[r2SCAN+rVV10] Bi2S (P-3m1): conventional cell volume = 268.8 Å³, number of atoms in the cell = 9
[r²SCAN] GaMo3C2 (P-6m2): conventional cell volume = 946.1 Å³, number of formula units Z = 13
[r2SCAN+D3(BJ)] Mo3Hf2Ge4 (P2_1/c): conventional cell volume = 291.1 Å³, number of atoms in the cell = 18
[HSE] rhombohedral LaAlO3 (R-3c): conventional cell volume (hexagonal axes) = 324.9 Å³, number of formula units Z = 6, volume per atom = 10.83 Å³
[GGA-PBE] Ni3PtSi4 (Amm2): conventional cell volume = 200.9 Å³, number of atoms in the cell = 16, volume per atom = 12.56 Å³
[GGA-PBE] MnTe (P63/mmc) (remark: not the ground state): conventional cell volume (Z = 2) = 89.89 Å³, volume per atom = 22.47 Å³
[OFR2] AlKS2 (I-4m2): conventional cell volume = 176.7 Å³, number of atoms in the cell = 8
[GGA-PBEsol] Au6Fr2Se3S (Cm): conventional cell volume = 722.5 Å³, number of atoms in the cell = 24
[r²SCAN] VMg7Ag24F48 (P-1): conventional cell volume = 1062 Å³, number of atoms in the cell = 80
[r²SCAN] K3Fe2S4 (P-1): conventional cell volume (18 atoms) = 494.6 Å³
[r²SCAN] AgBF5 (P4/n): conventional cell volume = 176.8 Å³, number of atoms in the cell = 14, volume per atom = 12.63 Å³
[optB88-vdW] Mg2Y (I4/mmm): conventional cell volume = 157.5 Å³, number of formula units Z = 2, volume per atom = 26.26 Å³
[vdW-DF-cx] B1 NbC: conventional cell volume = 89.12 Å³, number of atoms in the cell = 8, volume per atom = 11.14 Å³
[HSE] Sn3GeC2Pb2 (R3m): conventional cell volume (hexagonal axes) = 571.7 Å³, number of formula units Z = 3
[r²SCAN] dolomite-type MgB2SnO6: conventional cell volume (hexagonal axes, Z = 3) = 287.6 Å³, volume per atom = 9.586 Å³
[r²SCAN] ZnScAl2 (F-43m): conventional cell volume = 271.8 Å³, number of atoms in the cell = 16, volume per atom = 16.99 Å³
[r2SCANh] ThOTe (P4/nmm) (remark: it relaxed far from the starting structure): conventional cell volume (Z = 2) = 146.1 Å³, volume per atom = 24.35 Å³
[PET-OMat-S (machine-learned potential)] RhCa2 (Pnma): conventional cell volume = 306.9 Å³, number of atoms in the cell = 12, volume per atom = 25.57 Å³
[r²SCAN] cotunnite-type MgH2: conventional cell volume = 96.86 Å³, number of atoms in the cell = 12
[r²SCAN] RhZrSi3 (Cmmm): conventional cell volume (Z = 4) = 325.8 Å³
[rev-vdW-DF2] TiSe2 (P63mc): conventional cell volume = 131.3 Å³, number of atoms in the cell = 6
[r²SCAN] Mn2CoAl (F-43m): conventional cell volume = 198.9 Å³, number of atoms in the cell = 16
[PET-MAD (a learned potential that was trained on r2SCAN), at its own relaxed structure and not DFT's] WCl6 (R-3): conventional cell volume (hexagonal axes) = 568.1 Å³, number of atoms in the cell = 21
[PET-OMAD-S (machine-learned potential)] LaPtAuZn2 (P4/nmm) (remark: doubtful: it relaxed to a cell whose proportions differ from the given one's by over 8%): conventional cell volume = 194.0 Å³, number of formula units Z = 2, volume per atom = 19.40 Å³